Calculated properties

TaV5Sn6 (Immm) was studied in GAM (remark: doubtful: it includes the strain energy of another functional's geometry), where its excess enthalpy over a mechanical mixture of P6/mmm VSn and P6/mmm TaSn equals 15.88 meV/atom.